At the r2SCAN+rVV10 with HSE06 band edges level, Pnma Sb2S3(100) on F-43m BP(110) shows a valence offset (film less substrate) of -0.03 eV and a conduction offset (film less substrate) of -0.19 eV.